First-principles data

We ran PBE+D3(BJ) on hexagonal gallium nitride (GaN) (space group P63/mmc) and found that its unit cell volume is 39.47 Å³ and its number of atoms in the cell is 4. When trigonal LaO9W3 (space group P-3m1) is calculated with r2SCAN meta-GGA, the unit cell volume is 173.9 Å³ and the number of atoms in the cell is 13. We ran r2SCAN+D4 on rhombohedral Bi2InTe4 (space group R-3m) and found that its unit cell volume (hexagonal axes, Z = 3) is 704.0 Å³ and its volume per atom is 33.53 Å³. We ran DFT (PBEsol) on orthorhombic Hf2N4TiVZr4 (space group Imm2) and found that its unit cell volume (Z = 2) is 345.5 Å³. We ran r2SCAN meta-GGA on CsRbH2 (space group R3m) and found that its unit cell volume (hexagonal axes) is 351.1 Å³, its number of formula units Z is 3 and its volume per atom is 29.26 Å³. When Ga3PAsSb (space group Imm2) is calculated with DFT (PBEsol), the unit cell volume (Z = 2) is 283.1 Å³. When trigonal CoCu2In3 (space group P-3m1) is calculated with DFT (PBEsol), the unit cell volume (6 atoms) is 93.96 Å³. When tetragonal AlFeLa2O6 (space group P4/mmm) is calculated with DFT (PBEsol), the unit cell volume is 108.7 Å³ and the number of atoms in the cell is 10. We ran PET-OMat-S (machine-learned potential) on TiIrGa5 (space group P4/mmm) and found that its unit cell volume is 117.0 Å³ and its number of atoms in the cell is 7. When rhombohedral Pb4S4SeSn (space group R3m) is calculated with DFT-LDA, the unit cell volume (hexagonal axes, 30 atoms) is 740.2 Å³. We ran r2SCAN meta-GGA on KSrY(BO3)2 (space group P21/m) and found that its unit cell volume (22 atoms) is 290.2 Å³ and its volume per atom is 13.19 Å³. We ran r2SCAN meta-GGA on In2(CN2)3 (space group P6322) and found that its unit cell volume is 308.4 Å³, its number of formula units Z is 2 and its volume per atom is 14.02 Å³.